CoBeB in Cc, double counting: fixed, bands: r2scan, kelvin: 600 by r²SCAN+DMFT at 600 K with a fixed double counting, paramagnetic → paramagnet's gap by DMFT 0.0 eV, mass enhancement by DMFT 1.23, electronic heat capacity coefficient γ by DMFT, per formula unit 2.6 mJ/(mol K²), paramagnet's largest lasting local moment along one axis by DMFT 0.08 μB, largest instantaneous local moment along one axis by DMFT 1.32 μB
Hf₄Mo₃Mn₅ in P-6m2, double counting: fixed, kelvin: 600 by PBEsol+DMFT at 600 K with a fixed double counting, paramagnetic → paramagnet's gap by DMFT 0.0 eV, mass enhancement by DMFT 1.50, electronic heat capacity coefficient γ by DMFT, per formula unit 66.2 mJ/(mol K²), paramagnet's largest lasting local moment along one axis by DMFT 0.70 μB, largest instantaneous local moment along one axis by DMFT 2.16 μB
YFeAl in Imma, double counting: fixed, bands: r2scan, kelvin: 600 by r²SCAN+DMFT at 600 K with a fixed double counting, paramagnetic → paramagnet's gap by DMFT 0.0 eV
TiTaCo6 in Fm-3m, double counting: fixed, bands: pbesol, kelvin: 600 by PBEsol+DMFT at 600 K with a fixed double counting, paramagnetic → paramagnet's gap by DMFT 0.0 eV, mass enhancement by DMFT 1.55, electronic heat capacity coefficient γ by DMFT, per formula unit 34.1 mJ/(mol K²), paramagnet's largest lasting local moment along one axis by DMFT 0.28 μB, largest instantaneous local moment along one axis by DMFT 1.60 μB
TiCrGe in P-62m, double counting: fixed, bands: r2scan, kelvin: 600 by r²SCAN+DMFT at 600 K with a fixed double counting, paramagnetic → paramagnet's gap by DMFT 0.0 eV, paramagnet's largest lasting local moment along one axis by DMFT 1.28 μB, largest instantaneous local moment along one axis by DMFT 2.36 μB
Sr2NiRh2 in P-3m1, double counting: fixed, bands: pbesol, kelvin: 600 by PBEsol+DMFT at 600 K with a fixed double counting, paramagnetic → paramagnet's gap by DMFT 0.0 eV, mass enhancement by DMFT 1.37, electronic heat capacity coefficient γ by DMFT, per formula unit 31.7 mJ/(mol K²), paramagnet's largest lasting local moment along one axis by DMFT 0.29 μB, largest instantaneous local moment along one axis by DMFT 1.15 μB
TiFeGe in Pnma, double counting: fixed, bands: pbesol, kelvin: 600 by PBEsol+DMFT at 600 K with a fixed double counting, paramagnetic → paramagnet's gap by DMFT 0.0 eV, mass enhancement by DMFT 3.10, electronic heat capacity coefficient γ by DMFT, per formula unit 49.2 mJ/(mol K²), paramagnet's largest lasting local moment along one axis by DMFT 1.50 μB, largest instantaneous local moment along one axis by DMFT 2.14 μB
MgMnAl in Imma, double counting: fixed, bands: r2scan, kelvin: 600 by r²SCAN+DMFT at 600 K with a fixed double counting, paramagnetic → paramagnet's gap by DMFT 0.0 eV, paramagnet's largest lasting local moment along one axis by DMFT 2.60 μB, largest instantaneous local moment along one axis by DMFT 2.99 μB
MgFeAs in P4/nmm, double counting: fixed, bands: pbesol, kelvin: 600 by PBEsol+DMFT at 600 K with a fixed double counting, paramagnetic → paramagnet's gap by DMFT 0.0 eV, paramagnet's largest lasting local moment along one axis by DMFT 2.26 μB, largest instantaneous local moment along one axis by DMFT 2.54 μB
Co3Ni4 in I4/mmm, double counting: fixed, bands: pbesol, kelvin: 600 by PBEsol+DMFT at 600 K with a fixed double counting, paramagnetic → paramagnet's gap by DMFT 0.0 eV, mass enhancement by DMFT 2.35, electronic heat capacity coefficient γ by DMFT, per formula unit 145.1 mJ/(mol K²), paramagnet's largest lasting local moment along one axis by DMFT 1.06 μB, largest instantaneous local moment along one axis by DMFT 1.69 μB
Ba₂MoTcO₆ in Fm-3m, j: 0.62, double counting: following, bands: r2scan, kelvin: 600 by r²SCAN+DMFT at 600 K with J = 0.62 eV, paramagnetic → paramagnet's gap by DMFT 0.0 eV, largest instantaneous local moment along one axis by DMFT 2.46 μB